Simulation summary

Compound; Symmetry; Theory; Remark; Result
AuCsF₆; R-3; r²SCAN; -; "CV,m at 50 K 64.0 J/(mol K); CV,m at 100 K 101.6 J/(mol K); CV,m at 200 K 144.8 J/(mol K); CV,m at 298 K 166.4 J/(mol K); CV,m at 600 K 189.6 J/(mol K); CV,m at 1000 K 196.0 J/(mol K)"
non-crystalline As₆Sb₈Te₈₆; -; r2SCAN+rVV10; a learned potential made the glass; "S_vib(300 K) 6.22 k_B per atom; zero-point energy 16.4 meV atom⁻¹"